{"formula": "FeBiLaBaO6", "sg": "Cm", "xc": "r²SCAN+U", "sizes of spin moments (with spin-orbit coupling, Fe) [μB]": 3.86, "net spin moment (with spin-orbit coupling) [μB per formula unit]": 4.12}
{"formula": "AuMnSc2C", "sg": "P4/mmm", "xc": "DFT-r2SCAN", "sizes of spin moments (with spin-orbit coupling, Mn) [μB]": 2.98}
{"formula": "Mo2TaSe4S2", "sg": "R3m", "xc": "r²SCAN+rVV10", "sizes of spin moments (with spin-orbit coupling, Ta) [μB]": 0.25, "net spin moment (with spin-orbit coupling) [μB per formula unit]": 0.57}
{"formula": "VFr2Br6", "sg": "I4/mmm", "xc": "r²SCAN+U+rVV10", "sizes of spin moments (with spin-orbit coupling, V) [μB]": 1.09, "net spin moment (with spin-orbit coupling) [μB per formula unit]": 1.01}
{"formula": "SrCaBiCmO6", "sg": "P-1", "xc": "DFT-r2SCAN", "sizes of spin moments (with spin-orbit coupling, Cm) [μB]": 6.08}
{"formula": "Sc2Sr2Sb2S", "sg": "I4/mmm", "xc": "r²SCAN+rVV10", "sizes of spin moments (with spin-orbit coupling, Sc) [μB]": 0.30, "net spin moment (with spin-orbit coupling) [μB per formula unit]": 1.49}
{"formula": "AuMnBr6", "sg": "C2/m", "xc": "r²SCAN+U+rVV10", "sizes of spin moments (with spin-orbit coupling, Mn) [μB]": 4.00}
{"formula": "Ir2Rh9Fe", "sg": "P4/mmm", "xc": "DFT-r2SCAN", "sizes of spin moments (with spin-orbit coupling, Fe) [μB]": 3.36}
{"formula": "Ca2MnPt3", "sg": "R-3m", "xc": "DFT-r2SCAN", "sizes of spin moments (with spin-orbit coupling, Mn) [μB]": 3.92}
{"formula": "MnBa2TeSe2", "sg": "Pnma", "xc": "r²SCAN+rVV10", "sizes of spin moments (with spin-orbit coupling, Mn) [μB]": 4.17}
{"formula": "HfFeBa2O6", "sg": "Fm-3m", "xc": "r²SCAN+U", "sizes of spin moments (with spin-orbit coupling, Fe) [μB]": 3.67}
{"formula": "WMgF6", "sg": "R-3", "xc": "r²SCAN+U", "sizes of spin moments (with spin-orbit coupling, W) [μB]": 0.93, "net spin moment (with spin-orbit coupling) [μB per formula unit]": 1.93}
{"formula": "Mn3Ni2Pt3", "sg": "Immm", "xc": "DFT-r2SCAN", "sizes of spin moments (with spin-orbit coupling, Ni) [μB]": 0.17}
{"formula": "Cu4Pt4Ni5", "sg": "I4/m", "xc": "DFT-r2SCAN", "sizes of spin moments (with spin-orbit coupling, Ni) [μB]": 0.85, "sizes of spin moments (with spin-orbit coupling, Pt) [μB]": 0.22, "net spin moment (with spin-orbit coupling) [μB per formula unit]": 4.79}
{"formula": "BaPuO3", "sg": "Pnma", "xc": "DFT-r2SCAN", "sizes of spin moments (with spin-orbit coupling, Pu) [μB]": 3.39, "net spin moment (with spin-orbit coupling) [μB per formula unit]": 3.83}
{"formula": "Sn2In2La5", "sg": "Cmce", "xc": "DFT-r2SCAN", "sizes of spin moments (with spin-orbit coupling, La) [μB]": 0.11, "net spin moment (with spin-orbit coupling) [μB per formula unit]": 1.43}